Simulation summary

GW (G0W0 from r²SCAN) run on RbScGaF7 in No. 74 finished: median optical transition energy = 18.09 eV
r2SCAN run on HfSi3C4 in No. 38, Pm atomic arrangement finished: median optical transition energy = 5.955 eV, ΔE relative to the Amm2 configuration = 0.000 meV per atom
r2SCAN run on Rb2VSeCl5 in I4mm finished: median optical transition energy = 3.917 eV
mTASK run on cadmium silicon phosphide in No. 115 finished: median optical transition energy = 5.639 eV
HSE12 run on CaZnP in No. 12 finished: median optical transition energy = 4.272 eV
r2SCAN run on CaCu2ZrS4 in No. 23, under 3 GPa finished: median optical transition energy = 3.960 eV
DSH run on Na2TeF6 in No. 162, P-31m ordering, 33% unlike pairs (remark: doubtful: the k-mesh, or the interpolation on it, may be too coarse) finished: median optical transition energy = 10.17 eV
r²SCAN+rVV10 run on CaNbVO6 in Cm finished: median optical transition energy = 6.660 eV